First-principles data

Q: What does DFT (PBE) give for nickel tungstate (NiWO4) in P2/c?
A: The magnetic moment is 0.00 Bohr magnetons per atom.

Task: estimate the DFT (r2SCAN) result for Cu41Ni10Sc2Zr12 in P-6.
Answer: magnetic moment 0.00 Bohr magnetons per atom

Task: estimate the DFT (PBE) result for Ag3Cs3P2 in R-3m.
Answer: magnetic moment 0.00 Bohr magnetons per atom

Q: What does DFT (r2SCAN) give for Na2PtO2 in Immm?
A: The magnetic moment is 0.00 Bohr magnetons per atom.

Q: What does r2SCAN+rVV10 give for AgHO4Sc2 in R-3m?
A: The magnetic moment is 0.00 Bohr magnetons per atom.

Task: estimate the DFT (r2SCAN) result for AuScSi in F-43m.
Answer: magnetic moment 0.00 Bohr magnetons per atom

Task: estimate the DFT (r2SCAN) result for Br5Cs2SrTl in C2/m.
Answer: magnetic moment 0.00 Bohr magnetons per atom

Task: estimate the DFT (r2SCAN) result for Bi4MnN2Th3 in P4/nmm.
Answer: magnetic moment 0.00 Bohr magnetons per atom